Simulation summary

DFT (r2SCAN) run on orthorhombic In [Fddd] finished: real part ε_1 of the complex permittivity for 633 nm light = -40, imaginary part of the dielectric constant at a wavelength of 633 nm = 19
DFT (r2SCAN) run on tetragonal Pt8Si [I4/mmm] finished: cell volume per atom = 15 Å³/atom
hybrid DFT (HSE06) run on Bi2Ti4O11 [C2/m], O vacancy, site 4i at 0.06 0 0.67 (remark: further charges may be stable; By its imaginary polar vibration the perfect crystal would distort at 0 K, and these numbers are for the undistorted form) finished: (2+/0) level relative to the valence band maximum = 2.97 eV, (2+/0) level's depth below the conduction band minimum = 0.56 eV
DFT (r2SCAN) run on tetragonal InNi9Si2 [P4/mmm] finished: (ρλ)_max (worst transport axis) = 31.9 ×10⁻¹⁶ Ω m², current spin polarization = 23 %
DFT (r2SCAN) run on monoclinic NpK5O5 [C2] finished: n-type DOS effective mass = 1.2 m_0, effective density of states in the conduction band at 300 K = 3.1e+19 cm⁻³, CB1–CB2 separation within the CBM spin channel = 0.53 eV, hole mass = 9.9 m_0, hole density-of-states effective mass = 14 m_0, N_v at 300 K = 1.4e+21 cm⁻³
DFT (LDA) run on cubic GaRhRuZr [F-43m] finished: lowest zone-centre optic mode frequency (negative when imaginary) = 184.2 cm⁻¹
DFT (r2SCAN) run on tetragonal Bi2Ni2ZrMg [I-42d] finished: K_0 = 98 GPa
r2SCAN+U run on InWO4 [Cmmm], at 600 K finished: third- to second-order force ratio F_3/F_2 in percent at classical thermal displacements = 20, four-phonon percentage of the total scattering rate of heat-carrying phonons = 10, wave-like tunneling share of κ_L in percent = 4
DFT (r2SCAN) run on Y4N3F [Cmmm] finished: V_zz(F) = 0.35 ×10²¹ V/m², η_Q(F) = 0.98
DFT (r2SCAN) run on GaAs(110)–Nb interface finished: interface energy per unit area = -0.18 J/m²
DFT (r2SCAN) run on calcite-type ScBO3 [R-3c] finished: computed bandgap = 4.8 eV
DFT-PBEsol run on hexagonal FeB [P-6m2] finished: lowest zone-centre optic mode frequency (negative when imaginary) = 581.1 cm⁻¹
DFT (r2SCAN) run on tetragonal IrVTi2 [P4/mmm] finished: cell volume per atom = 15 Å³/atom
hybrid DFT (HSE06) run on cubic GaAuMg [F-43m] finished: lowest zone-centre optic mode frequency (negative when imaginary) = 128.6 cm⁻¹
r2SCAN with HSE06 band edges run on KTaP2O6(P2O7) [P212121], Tm on K's site, in the growth that favours it most (remark: further charges may be stable) finished: defect formation enthalpy with the Fermi energy at midgap = -1.19 eV
DFT (r2SCAN) run on tetragonal Pt6PdTa [P4/mmm] finished: average atomic basin volume of tantalum from Bader analysis = 11.4 Å^3, average atomic basin volume of palladium from Bader analysis = 14.0 Å^3, average atomic basin volume of platinum from Bader analysis = 16.2 Å^3
DFT (r2SCAN) run on trigonal Ti2PaO6 [P-31m] finished: average Pa Bader charge = 3.05 e, average Ti Bader charge = 2.21 e, average O Bader charge = -1.25 e
DFT (r2SCAN) run on tetragonal V5SiC2 [I4/mcm], Al at infinite dilution (remark: it replaces Si; with a chemical potential of -1.33 eV for the replaced atom) finished: ΔH_sol (elemental solute reference) = 0.29 eV
r2SCAN+rVV10, harmonic run on trigonal In2CdS4 [P-3m1] finished: minimum optical phonon frequency at q = 0 (r2SCAN, imaginary given as negative) = 17 cm⁻¹, ω_max(Γ) (r2SCAN, no LO-TO splitting) = 387 cm⁻¹, lowest phonon frequency at cell-doubling wave vectors from r2SCAN (negative values denote imaginary modes) = -36 cm⁻¹, most negative vibrational frequency with the r2SCAN meta-GGA (0 if all frequencies are real) = -36 cm⁻¹, highest frequency in the r²SCAN phonon dispersion = 387 cm⁻¹; vs measured: In2CdS4 (spinel, Fd-3m): highest zone-centre phonon = 366 cm⁻¹ (single crystal, Raman, A1g mode)
hybrid DFT (HSE06) run on rhombohedral Ru8SiGe7 [R3] finished: cell volume per atom = 14 Å³/atom
r2SCAN with HSE06 band edges run on orthorhombic Ta2MgO6 [Pbcn], H_i center, in the growth that favours it most finished: formation energy at the VBM for charge state +1 = -2.50 eV, formation energy at the VBM for charge state 0 = 2.09 eV, formation energy at the VBM for charge state -1 = 6.99 eV
DFT (r2SCAN) run on rhombohedral FeMn3Hf2 [R-3m], -1% uniaxial strain along [0001] (remark: doubtful; without LO-TO splitting) finished: ω_max(Γ) = 331 cm⁻¹
DFT (r2SCAN) run on tetragonal RhCoCaSi2 [I-4m2] finished: formation energy from the elements = -0.8 eV atom⁻¹
DFT (r2SCAN) run on orthorhombic RhTiZrHf [Imm2] finished: net spin moment = 0.0 Bohr magnetons per atom